First-principles data

Calculations on Hg₁₁Ga₄P₄Cl₁₆ (C2/m) with LDA yield a unit cell volume (70 atoms) of 1919 Å³.

With r2SCAN, we obtain for Y12Ni6Pb (Im-3) a unit cell volume (Z = 2) of 927.6 Å³.

Calculations on InSbO₃ (R3̄) with rev-vdW-DF2 yield a unit cell volume (hexagonal axes, 30 atoms) of 510.3 Å³.

With HSEsol, we obtain for K₄Ac₇Cl₂₅ (potassium actinium chloride) (Pm) a unit cell volume of 1032 Å³ and a number of formula units Z of 1.

With r2SCAN, we obtain for Li₁₈Zr₉AsN₁₇ (P3m1) a unit cell volume of 476.1 Å³, a number of atoms in the cell of 45 and a volume per atom of 10.58 Å³.

Calculations on YCuO₃ (yttrium copper oxide) (Pnma) with r2SCAN yield a unit cell volume (20 atoms) of 225.0 Å³ and a volume per atom of 11.25 Å³.

With MACE-MPA-0 (machine-learned potential), we obtain for Mg2HfZrO6 (P4/mmm) a unit cell volume of 137.0 Å³, a number of atoms in the cell of 10 and a volume per atom of 13.70 Å³.

With SevenNet-l3i5 (machine-learned potential), we obtain for potassium tribromide (KBr₃) (P1̄) a unit cell volume of 339.2 Å³, a number of formula units Z of 2 and a volume per atom of 42.40 Å³.